Task: estimate the r²SCAN result for orthorhombic K4BrCl3 (space group Imm2, #44).
Answer: unit-cell volume 642.4 Å³ and number of formula units Z 2

Q: What does SCAN give for monoclinic indium gallium aluminum nitride (In3Ga2Al3N8) (space group Pm, #6)?
A: The volume of the conventional unit cell is 198.6 Å³ and the number of formula units Z is 1.

Q: What does HISS give for PtSe2 (space group Pa-3)?
A: The conventional cell volume is 229.6 Å³ and the number of atoms in the cell is 12.

Task: estimate the r²SCAN result for hexagonal molybdenum phosphide (MoP) (space group P-6m2, #187).
Answer: unit cell volume (Z = 1) 28.84 Å³

Q: What does r²SCAN give for chalcopyrite MgSiAs2 (space group I-42d, #122)?
A: The unit-cell volume (16 atoms) is 374.2 Å³ and the volume per atom is 23.39 Å³.

Q: What does PET-OMat-S (machine-learned potential) give for BaSc3Al8 (space group P3m1)?
A: The unit-cell volume is 242.6 Å³, the number of atoms in the cell is 12 and the volume per atom is 20.21 Å³.

Task: estimate the MACE-MPA-0 (machine-learned potential) result for tetragonal Ba2Pt4GeSb3 (space group P-4m2, #115).
Answer: cell volume (10 atoms) 239.5 Å³ and volume per atom 23.95 Å³

Task: estimate the OFR2 result for orthorhombic vanadium lead carbide (V3PbC) (space group Cmcm, #63).
Answer: cell volume V 282.1 Å³, number of atoms in the cell 20 and volume per atom 14.11 Å³

Q: What does r2SCAN+D3(BJ) give for Li3Ge (space group Fm-3m)?
A: The cell volume V is 231.8 Å³, the number of formula units Z is 4 and the volume per atom is 14.49 Å³.

Q: What does r²SCAN give for hexagonal zirconium nitride (ZrN) (space group P63/mmc, #194)?
A: The unit cell volume (Z = 4) is 96.64 Å³.

Task: estimate the r²SCAN result for cubic copper platinum antimonide (CuPtSb) (space group F-43m, #216).
Answer: volume of the unit cell (Z = 4) 226.3 Å³

Task: estimate the GGA-PBEsol result for Zn2PbSiAs4 (space group Fmm2).
Answer: cell volume (32 atoms) 757.8 Å³ and volume per atom 23.68 Å³

Q: What does GGA-PBEsol give for orthorhombic Pd3BeAl2 intermetallic (space group Cmmm, #65)?
A: The cell volume V is 157.4 Å³ and the number of atoms in the cell is 12.

Q: What does r²SCAN give for tetragonal SrLaON (space group P4/mmm, #123)?
A: The unit-cell volume is 71.88 Å³ and the number of atoms in the cell is 4.

Task: estimate the GGA-PBEsol result for orthorhombic W3Ag intermetallic (space group Immm, #71).
Answer: cell volume 127.5 Å³ and number of atoms in the cell 8

Q: What does r2SCAN+rVV10 give for monoclinic Bi2MoO4(TeO3)2 (space group C2/c, #15)?
A: The cell volume is 855.6 Å³, the number of atoms in the cell is 60 and the volume per atom is 14.26 Å³.

Q: What does GGA-PBEsol give for tetragonal Cd5Sn3 intermetallic (space group P4/mmm, #123)?
A: The unit-cell volume (Z = 1) is 186.7 Å³ and the volume per atom is 23.34 Å³.

Task: estimate the GGA-PBE result for tetragonal Ti2TaNb3 intermetallic (space group P4mm, #99).
Answer: volume of the conventional unit cell (6 atoms) 107.2 Å³

Q: What does GGA-PBEsol give for monoclinic Ni3Al4 intermetallic (space group C2/m, #12)?
A: The unit cell volume is 196.1 Å³ and the number of formula units Z is 2.

Q: What does GGA-PBEsol give for rhombohedral hafnium zirconium carbide (Hf3Zr2C5) (space group R-3m, #166)?
A: The unit-cell volume (hexagonal axes, 30 atoms) is 372.6 Å³ and the volume per atom is 12.42 Å³.

Task: estimate the r²SCAN result for hexagonal Ti5Co intermetallic (space group P63/mmc, #194).
Answer: volume of the unit cell (12 atoms) 190.9 Å³

Task: estimate the GGA-PBEsol result for ZrNiCuAl (space group P-3m1).
Answer: unit cell volume (8 atoms) 117.2 Å³

Q: What does HSE give for CrMoSi4C6 (space group P3m1)?
A: The unit-cell volume is 130.5 Å³ and the number of formula units Z is 1.

Q: What does r2SCAN+rVV10 give for MgCd2S3 (space group Imm2)?
A: The unit cell volume (12 atoms) is 289.6 Å³.